DFT results

Ta7Mo5 [Cmmm] was studied in DFT (r2SCAN), where its absorptive part of the interband relative permittivity at 0.5 eV equals 66, its absorptive part of the interband relative permittivity at 0.75 eV equals 39, its absorptive part of the interband relative permittivity at 1 eV equals 29, its absorptive part of the interband relative permittivity at 1.25 eV equals 23, its absorptive part of the interband relative permittivity at 1.5 eV equals 22 and its absorptive part of the interband relative permittivity at 2 eV equals 22. V4ZnC2As [#187] was studied in DFT (r2SCAN), where its absorptive part of the interband relative permittivity at 3 eV equals 9.8 and its absorptive part of the interband relative permittivity at 5 eV equals 14. Within DFT (r2SCAN), CsCl-type LaZn [#221] is found to have an absorptive part of the interband relative permittivity at 3 eV of 7.9 and an absorptive part of the interband relative permittivity at 5 eV of 6.1. VW2Cr [P4/mmm] was studied in DFT (r2SCAN), where its absorptive part of the interband relative permittivity at 0.5 eV equals 63, its absorptive part of the interband relative permittivity at 0.75 eV equals 46, its absorptive part of the interband relative permittivity at 1 eV equals 44, its absorptive part of the interband relative permittivity at 1.25 eV equals 39, its absorptive part of the interband relative permittivity at 1.5 eV equals 28 and its absorptive part of the interband relative permittivity at 2 eV equals 28. Within DFT (r2SCAN), Mg2Cu3Ge2 [#12] is found to have an absorptive part of the interband relative permittivity at 0.5 eV of 52, an absorptive part of the interband relative permittivity at 0.75 eV of 43, an absorptive part of the interband relative permittivity at 1 eV of 35, an absorptive part of the interband relative permittivity at 1.25 eV of 26, an absorptive part of the interband relative permittivity at 1.5 eV of 27 and an absorptive part of the interband relative permittivity at 2 eV of 22. SrMgZn2In [#44] was studied in DFT (r2SCAN), where its absorptive part of the interband relative permittivity at 3 eV equals 10 and its absorptive part of the interband relative permittivity at 5 eV equals 3.6. Mg6Pd2Ga [Immm] was studied in DFT (r2SCAN), where its absorptive part of the interband relative permittivity at 0.5 eV equals 142, its absorptive part of the interband relative permittivity at 0.75 eV equals 81, its absorptive part of the interband relative permittivity at 1 eV equals 50, its absorptive part of the interband relative permittivity at 1.25 eV equals 36, its absorptive part of the interband relative permittivity at 1.5 eV equals 27 and its absorptive part of the interband relative permittivity at 2 eV equals 14. Y2AgAl3 [#69] was studied in DFT (r2SCAN), where its absorptive part of the interband relative permittivity at 0.5 eV equals 61, its absorptive part of the interband relative permittivity at 0.75 eV equals 21, its absorptive part of the interband relative permittivity at 1 eV equals 22, its absorptive part of the interband relative permittivity at 1.25 eV equals 25, its absorptive part of the interband relative permittivity at 1.5 eV equals 21 and its absorptive part of the interband relative permittivity at 2 eV equals 11. Sr2Ni4ZnGe3 [#115] was studied in DFT (r2SCAN), where its absorptive part of the interband relative permittivity at 3 eV equals 7.0 and its absorptive part of the interband relative permittivity at 5 eV equals 5.8. Sc3Ir [#71] was studied in DFT (r2SCAN), where its absorptive part of the interband relative permittivity at 3 eV equals 11 and its absorptive part of the interband relative permittivity at 5 eV equals 9.1. Within DFT (r2SCAN), Sr3YB24 [#47] is found to have an absorptive part of the interband relative permittivity at 0.5 eV of 9.0, an absorptive part of the interband relative permittivity at 0.75 eV of 6.8, an absorptive part of the interband relative permittivity at 1 eV of 5.4, an absorptive part of the interband relative permittivity at 1.25 eV of 2.0, an absorptive part of the interband relative permittivity at 1.5 eV of 0.97 and an absorptive part of the interband relative permittivity at 2 eV of 0.79. BaMg4Si3 [#123] was studied in DFT (r2SCAN), where its absorptive part of the interband relative permittivity at 3 eV equals 23 and its absorptive part of the interband relative permittivity at 5 eV equals 6.3. Within DFT (r2SCAN), HfNi6Ge4 [#187] is found to have an absorptive part of the interband relative permittivity at 3 eV of 16 and an absorptive part of the interband relative permittivity at 5 eV of 11. Within DFT (r2SCAN), Y2Pt4In3Ge [#115] is found to have an absorptive part of the interband relative permittivity at 3 eV of 10 and an absorptive part of the interband relative permittivity at 5 eV of 8.0. Within DFT (r2SCAN), Ta4CrRu3 [#123] is found to have an absorptive part of the interband relative permittivity at 3 eV of 22 and an absorptive part of the interband relative permittivity at 5 eV of 14. Within DFT (r2SCAN), Sc2SiAs [Cmcm] is found to have an absorptive part of the interband relative permittivity at 3 eV of 15 and an absorptive part of the interband relative permittivity at 5 eV of 8.9. Within DFT (r2SCAN), NbMo [#65] is found to have an absorptive part of the interband relative permittivity at 3 eV of 18 and an absorptive part of the interband relative permittivity at 5 eV of 20. Within DFT (r2SCAN), strontium diazenide [#139] is found to have an absorptive part of the interband relative permittivity at 0.5 eV of 0.00, an absorptive part of the interband relative permittivity at 0.75 eV of 2.4, an absorptive part of the interband relative permittivity at 1 eV of 8.4, an absorptive part of the interband relative permittivity at 1.25 eV of 13, an absorptive part of the interband relative permittivity at 1.5 eV of 28 and an absorptive part of the interband relative permittivity at 2 eV of 9.1. CaAu9Bi2 [#166] was studied in DFT (r2SCAN), where its absorptive part of the interband relative permittivity at 3 eV equals 15 and its absorptive part of the interband relative permittivity at 5 eV equals 5.4. PtTe2Br [#12] was studied in r2SCAN+rVV10, where its absorptive part of the interband relative permittivity at 0.5 eV equals 16, its absorptive part of the interband relative permittivity at 0.75 eV equals 17, its absorptive part of the interband relative permittivity at 1 eV equals 10, its absorptive part of the interband relative permittivity at 1.25 eV equals 13, its absorptive part of the interband relative permittivity at 1.5 eV equals 16 and its absorptive part of the interband relative permittivity at 2 eV equals 17. SrAgZn [#187] was studied in DFT (r2SCAN), where its absorptive part of the interband relative permittivity at 3 eV equals 3.3 and its absorptive part of the interband relative permittivity at 5 eV equals 3.0. Mg6ZnAl [#187] was studied in DFT (r2SCAN), where its absorptive part of the interband relative permittivity at 0.5 eV equals 142, its absorptive part of the interband relative permittivity at 0.75 eV equals 110, its absorptive part of the interband relative permittivity at 1 eV equals 92, its absorptive part of the interband relative permittivity at 1.25 eV equals 48, its absorptive part of the interband relative permittivity at 1.5 eV equals 32 and its absorptive part of the interband relative permittivity at 2 eV equals 16. Hf5SnGe2 [#140] was studied in DFT (r2SCAN), where its absorptive part of the interband relative permittivity at 0.5 eV equals 68, its absorptive part of the interband relative permittivity at 0.75 eV equals 35, its absorptive part of the interband relative permittivity at 1 eV equals 26, its absorptive part of the interband relative permittivity at 1.25 eV equals 19, its absorptive part of the interband relative permittivity at 1.5 eV equals 16 and its absorptive part of the interband relative permittivity at 2 eV equals 16. Sc2CrRu3 [#194] was studied in DFT (r2SCAN), where its absorptive part of the interband relative permittivity at 0.5 eV equals 104, its absorptive part of the interband relative permittivity at 0.75 eV equals 66, its absorptive part of the interband relative permittivity at 1 eV equals 57, its absorptive part of the interband relative permittivity at 1.25 eV equals 53, its absorptive part of the interband relative permittivity at 1.5 eV equals 44 and its absorptive part of the interband relative permittivity at 2 eV equals 31. Ag2Au3Al2 [C2/m] was studied in DFT (r2SCAN), where its absorptive part of the interband relative permittivity at 3 eV equals 8.7 and its absorptive part of the interband relative permittivity at 5 eV equals 3.9. Y2Ir2ZnAl [#72] was studied in DFT (r2SCAN), where its absorptive part of the interband relative permittivity at 3 eV equals 14 and its absorptive part of the interband relative permittivity at 5 eV equals 7.5. Y6Rh2In [#71] was studied in DFT (r2SCAN), where its absorptive part of the interband relative permittivity at 0.5 eV equals 51, its absorptive part of the interband relative permittivity at 0.75 eV equals 42, its absorptive part of the interband relative permittivity at 1 eV equals 36, its absorptive part of the interband relative permittivity at 1.25 eV equals 32, its absorptive part of the interband relative permittivity at 1.5 eV equals 27 and its absorptive part of the interband relative permittivity at 2 eV equals 18. La3Ni2Rh2Ge4 [#71] was studied in DFT (r2SCAN), where its absorptive part of the interband relative permittivity at 0.5 eV equals 46, its absorptive part of the interband relative permittivity at 0.75 eV equals 48, its absorptive part of the interband relative permittivity at 1 eV equals 30, its absorptive part of the interband relative permittivity at 1.25 eV equals 21, its absorptive part of the interband relative permittivity at 1.5 eV equals 19 and its absorptive part of the interband relative permittivity at 2 eV equals 15. Within DFT (r2SCAN), BaCaPd2Al4 [#38] is found to have an absorptive part of the interband relative permittivity at 3 eV of 9.6 and an absorptive part of the interband relative permittivity at 5 eV of 4.6. Ti2SnS4 [C2/m] was studied in DFT (r2SCAN), where its absorptive part of the interband relative permittivity at 3 eV equals 6.6 and its absorptive part of the interband relative permittivity at 5 eV equals 11. Within DFT (r2SCAN), Ba2PdGe3 [#69] is found to have an absorptive part of the interband relative permittivity at 0.5 eV of 33, an absorptive part of the interband relative permittivity at 0.75 eV of 25, an absorptive part of the interband relative permittivity at 1 eV of 19, an absorptive part of the interband relative permittivity at 1.25 eV of 16, an absorptive part of the interband relative permittivity at 1.5 eV of 12 and an absorptive part of the interband relative permittivity at 2 eV of 8.8. Within r2SCAN+rVV10, Ba2YMg2Bi4 [C2/m] is found to have an absorptive part of the interband relative permittivity at 3 eV of 16 and an absorptive part of the interband relative permittivity at 5 eV of 7.4.